First-principles data

[r²SCAN] KCaBe2(BO3)2F in #163: frequency ω of the strongest infrared-active mode = 1259 cm⁻¹, band strength A of the most intense IR absorption = 4584 km/mol, total integrated IR intensity = 9744 km/mol, max. polar LO freq. = 1402 cm⁻¹
[r²SCAN] K2PdC2 in #164: frequency ω of the strongest infrared-active mode = 313 cm⁻¹, band strength A of the most intense IR absorption = 155 km/mol, total integrated IR intensity = 434 km/mol, max. polar LO freq. = 515 cm⁻¹
[r²SCAN] Pr3Si6N11 in #100: frequency ω of the strongest infrared-active mode = 842 cm⁻¹, band strength A of the most intense IR absorption = 4236 km/mol, total integrated IR intensity = 26437 km/mol, max. polar LO freq. = 1181 cm⁻¹
[r²SCAN+rVV10 and r²SCAN] BaSrMgBi2 in #36: frequency ω of the strongest infrared-active mode = 120 cm⁻¹, band strength A of the most intense IR absorption = 174 km/mol, total integrated IR intensity = 903 km/mol, max. polar LO freq. = 239 cm⁻¹
[r²SCAN+U and HSE06] quadruple perovskite GdCu3Fe4O12: frequency ω of the strongest infrared-active mode = 492 cm⁻¹, band strength A of the most intense IR absorption = 11588 km/mol, total integrated IR intensity = 19357 km/mol, max. polar LO freq. = 653 cm⁻¹
[r²SCAN and PBEsol+U] defect chalcopyrite manganese gallium selenide: frequency ω of the strongest infrared-active mode = 233 cm⁻¹, band strength A of the most intense IR absorption = 487 km/mol, total integrated IR intensity = 1347 km/mol, max. polar LO freq. = 270 cm⁻¹
[r²SCAN and HSE06] AgAu2O4 in #88: frequency ω of the strongest infrared-active mode = 613 cm⁻¹, band strength A of the most intense IR absorption = 1070 km/mol, total integrated IR intensity = 2647 km/mol, max. polar LO freq. = 672 cm⁻¹
[r²SCAN] rhabdophane-type samarium phosphate in #181: frequency ω of the strongest infrared-active mode = 1008 cm⁻¹, band strength A of the most intense IR absorption = 1803 km/mol, total integrated IR intensity = 4470 km/mol, max. polar LO freq. = 1163 cm⁻¹
[r²SCAN] Ca2LaBiO6 in #148: frequency ω of the strongest infrared-active mode = 340 cm⁻¹, band strength A of the most intense IR absorption = 2757 km/mol, total integrated IR intensity = 8062 km/mol, max. polar LO freq. = 620 cm⁻¹
[r²SCAN+U and HSE06] LiNi(SO4)F in P-1: frequency ω of the strongest infrared-active mode = 1144 cm⁻¹, band strength A of the most intense IR absorption = 964 km/mol, total integrated IR intensity = 4279 km/mol, max. polar LO freq. = 1245 cm⁻¹
[r²SCAN+rVV10 and r²SCAN] β-AgI in P63mc: frequency ω of the strongest infrared-active mode = 104 cm⁻¹, band strength A of the most intense IR absorption = 45.6 km/mol, total integrated IR intensity = 69.9 km/mol, max. polar LO freq. = 121 cm⁻¹; vs experiment: zone-centre LO phonon = 124 cm⁻¹ (β, single crystal, 80 K, A1, Raman)
[r²SCAN] Ta2RuPtSn2 in I-42d: frequency ω of the strongest infrared-active mode = 241 cm⁻¹, band strength A of the most intense IR absorption = 698 km/mol, total integrated IR intensity = 2605 km/mol, max. polar LO freq. = 268 cm⁻¹
[r²SCAN and HSE06] Cd2Os2O7 in Fd-3m: frequency ω of the strongest infrared-active mode = 597 cm⁻¹, band strength A of the most intense IR absorption = 12124 km/mol, total integrated IR intensity = 18358 km/mol, max. polar LO freq. = 770 cm⁻¹
[r²SCAN+U and HSE06] K2NiO2 in #139: frequency ω of the strongest infrared-active mode = 832 cm⁻¹, band strength A of the most intense IR absorption = 693 km/mol, total integrated IR intensity = 1246 km/mol, max. polar LO freq. = 898 cm⁻¹
[r²SCAN] trigonal potassium hexafluorogermanate: frequency ω of the strongest infrared-active mode = 592 cm⁻¹, band strength A of the most intense IR absorption = 567 km/mol, total integrated IR intensity = 1631 km/mol, max. polar LO freq. = 646 cm⁻¹
[PBEsol+U] BaEu2PtO5 in P-4b2: frequency ω of the strongest infrared-active mode = 592 cm⁻¹, band strength A of the most intense IR absorption = 1591 km/mol, total integrated IR intensity = 7235 km/mol, max. polar LO freq. = 692 cm⁻¹
[r²SCAN and HSE06] hexagonal gadolinium hydroxide: frequency ω of the strongest infrared-active mode = 143 cm⁻¹, band strength A of the most intense IR absorption = 1316 km/mol, total integrated IR intensity = 2994 km/mol, max. polar LO freq. = 3802 cm⁻¹
[r²SCAN] Sr3Ga2O6 in #139: frequency ω of the strongest infrared-active mode = 301 cm⁻¹, band strength A of the most intense IR absorption = 2306 km/mol, total integrated IR intensity = 7100 km/mol, max. polar LO freq. = 696 cm⁻¹
[r²SCAN] KScMo2O8 (potassium scandium molybdate) in #164: frequency ω of the strongest infrared-active mode = 794 cm⁻¹, band strength A of the most intense IR absorption = 6669 km/mol, total integrated IR intensity = 11677 km/mol, max. polar LO freq. = 976 cm⁻¹
[r²SCAN+U and HSE06] Mg14FeCrO16 in #47: frequency ω of the strongest infrared-active mode = 404 cm⁻¹, band strength A of the most intense IR absorption = 5605 km/mol, total integrated IR intensity = 19372 km/mol, max. polar LO freq. = 711 cm⁻¹
[r²SCAN] Li2Ta4O11 in R-3c: frequency ω of the strongest infrared-active mode = 512 cm⁻¹, band strength A of the most intense IR absorption = 3064 km/mol, total integrated IR intensity = 27262 km/mol, max. polar LO freq. = 917 cm⁻¹
[r²SCAN+U and PBEsol+U] Co2GeO4 (cobalt orthogermanate) in #166: frequency ω of the strongest infrared-active mode = 648 cm⁻¹, band strength A of the most intense IR absorption = 1321 km/mol, total integrated IR intensity = 4184 km/mol, max. polar LO freq. = 743 cm⁻¹
[r²SCAN+U+rVV10 and HSE06] CoAuF6 in P-1: frequency ω of the strongest infrared-active mode = 680 cm⁻¹, band strength A of the most intense IR absorption = 541 km/mol, total integrated IR intensity = 2124 km/mol, max. polar LO freq. = 749 cm⁻¹
[r²SCAN] CaSnO3 (calcium stannate) in #63: frequency ω of the strongest infrared-active mode = 318 cm⁻¹, band strength A of the most intense IR absorption = 788 km/mol, total integrated IR intensity = 3480 km/mol, max. polar LO freq. = 725 cm⁻¹
[r²SCAN] SnSi2O6 in #15: frequency ω of the strongest infrared-active mode = 797 cm⁻¹, band strength A of the most intense IR absorption = 1444 km/mol, total integrated IR intensity = 7222 km/mol, max. polar LO freq. = 1210 cm⁻¹
[r²SCAN+U and HSE06] Zn2FeRh3O8 in #166: frequency ω of the strongest infrared-active mode = 529 cm⁻¹, band strength A of the most intense IR absorption = 3597 km/mol, total integrated IR intensity = 7985 km/mol, max. polar LO freq. = 657 cm⁻¹
[r²SCAN] Ag2ZnIn2S5 in #8: frequency ω of the strongest infrared-active mode = 276 cm⁻¹, band strength A of the most intense IR absorption = 426 km/mol, total integrated IR intensity = 2662 km/mol, max. polar LO freq. = 354 cm⁻¹
[r²SCAN+rVV10 and r²SCAN] Ag2GaAlSe4 in I-4: frequency ω of the strongest infrared-active mode = 354 cm⁻¹, band strength A of the most intense IR absorption = 649 km/mol, total integrated IR intensity = 1676 km/mol, max. polar LO freq. = 373 cm⁻¹
[r²SCAN] ZnAl4O7 in #15: frequency ω of the strongest infrared-active mode = 567 cm⁻¹, band strength A of the most intense IR absorption = 1275 km/mol, total integrated IR intensity = 7958 km/mol, max. polar LO freq. = 975 cm⁻¹
[r²SCAN] TlAlSiO4 in #62: frequency ω of the strongest infrared-active mode = 908 cm⁻¹, band strength A of the most intense IR absorption = 926 km/mol, total integrated IR intensity = 4929 km/mol, max. polar LO freq. = 1196 cm⁻¹
[r²SCAN+U and HSE06] MgNiO2 in R-3m: frequency ω of the strongest infrared-active mode = 405 cm⁻¹, band strength A of the most intense IR absorption = 1498 km/mol, total integrated IR intensity = 2307 km/mol, max. polar LO freq. = 674 cm⁻¹
[r²SCAN] PtSnO4 in #10: frequency ω of the strongest infrared-active mode = 592 cm⁻¹, band strength A of the most intense IR absorption = 1671 km/mol, total integrated IR intensity = 4175 km/mol, max. polar LO freq. = 748 cm⁻¹